Within r²SCAN+rVV10, silver tellurite (Ag2TeO3) (space group C2/m, no. 12) is found to have an electron mass within layers of 1.3 m_e, an electron density of states mass of 1.7 m_e, an effective density of conduction states at 300 K of 5.3e+19 per cm³, a distance to the next conduction band of 1.68 eV, a hole mass of 2.2 m_e and a hole mass within layers of 1.6 m_e.
Within r²SCAN+U+rVV10, TiIBr (space group Pmn21, no. 31) is found to have an electron mass within layers of 3.9 m_e, an electron density of states mass of 5.5 m_e, an effective density of conduction states at 300 K of 3.3e+20 per cm³, a distance to the next conduction band of its spin of 0.01 eV, a hole mass of 6.5 m_e and a hole mass within layers of 4.4 m_e.